Compound	Space group	System	Theory	Remark	Result
α-quartz GeO₂	P3₁21, No. 152	vacant germanium site	DFT-HSE06	v_Ge(-4) may not be converged; v_Ge can rearrange into a lower defect	magnetic moment (q = -4) 0 μ_B
cubic Sc2O3	Ia-3	Mg on Sc's site next to a vacancy of Sc	DFT-HSE06	-	magnetic moment (q = -1) 1 μ_B
low quartz (SiO₂)	-	tin-for-silicon substitution adjacent to a sulfur-for-oxygen substitution	DFT-HSE06	S_O–Sn_Si(+3) may not be converged	magnetic moment (q = +3) 1 μ_B
Si	-	substitutional zinc dopant adjacent to a substitutional boron dopant	DFT-HSE06	another spin is within 0.1 eV	magnetic moment (q = 0) 1 μ_B
2H-MoS₂	P6₃/mmc, No. 194	titanium-for-molybdenum substitution adjacent to a phosphorus-for-sulfur substitution	DFT-HSE06	P_S–Ti_Mo(-3) may not be converged	magnetic moment (q = -3) 0 μ_B
monoclinic ZrO₂	-	vacant zirconium site adjacent to a hafnium-for-zirconium substitution	DFT-HSE06	the host may rearrange around Hf_Zr–v_Zr(0); Hf_Zr–v_Zr can rearrange into a lower defect	magnetic moment (q = 0) 0 μ_B
β-Ga2O3	C2/m	F on O's site next to Ti on Ga's site	DFT-HSE06	-	magnetic moment (q = +2) 0 μ_B; magnetic moment (q = +1) 1 μ_B
monoclinic HfO2	P21/c	Ba on Hf's site next to In on Hf's site	DFT-HSE06	the host may rearrange around Ba_Hf–In_Hf(0)	magnetic moment (q = 0) 1 μ_B
B1 N1	F4̄3m, No. 216	vacant boron site adjacent to a sulfur-for-nitrogen substitution	DFT-HSE06	S_N–v_B(0) has rearranged away from the named sites	magnetic moment (q = 0) 0 μ_B
zinc telluride ZnTe	-	vacant zinc site adjacent to a phosphorus-for-tellurium substitution	DFT-HSE06	the host may rearrange around P_Te–v_Zn(+1); P_Te–v_Zn can rearrange into a lower defect	magnetic moment (q = +1) 0 μ_B
ordered Hf₀.₅Zr₀.₅O₂	Pc, No. 7	strontium-for-hafnium substitution adjacent to an aluminum-for-hafnium substitution, an ordered alloy	DFT-HSE06	the host may rearrange around Al_Hf–Sr_Hf(-1)	magnetic moment (q = -1) 0 μ_B
anatase TiO₂	I4₁/amd, No. 141	vacant titanium site adjacent to a fluorine-for-oxygen substitution	DFT-HSE06	the host may rearrange around F_O–v_Ti(+2)	magnetic moment (q = +2) 3 μ_B
α-Al₂O₃	R3̄c, No. 167	zirconium-for-aluminum substitution adjacent to a fluorine-for-oxygen substitution	DFT-HSE06	-	magnetic moment (q = +2) 0 μ_B; magnetic moment (q = +1) 1 μ_B; magnetic moment (q = -1) 1 μ_B; magnetic moment (q = -2) 0 μ_B
zinc-blende Si₀.₅Ge₀.₅	F4̄3m, No. 216	vacant silicon site adjacent to an arsenic-for-silicon substitution, an ordered alloy	DFT-HSE06	As_Si–v_Si(-3) can rearrange into a lower defect	magnetic moment (q = -3) 0 μ_B
4H-SiC	-	vacant silicon site adjacent to a gallium-for-silicon substitution	DFT-HSE06	Ga_Si–v_Si(0) can rearrange into a lower defect; Ga_Si–v_Si can rearrange into a lower defect	magnetic moment (q = 0) 1 μ_B
bixbyite In₂O₃	Ia3̄, No. 206	germanium-for-indium substitution adjacent to an aluminum-for-indium substitution	DFT-HSE06	-	magnetic moment (q = +1) 0 μ_B